Computed values

Within r²SCAN, Cu2ZrF8 (I222) is found to have a calculated least direct gap slope with log volume of 4.52 eV, a log moment slope with log volume of 0.00 and a hydrostatic bulk modulus of 19.7 GPa.

Sr2ZnO3 (Immm) was studied in r²SCAN, where its calculated least direct gap slope with log volume equals 2.47 eV and its hydrostatic bulk modulus equals 99.8 GPa.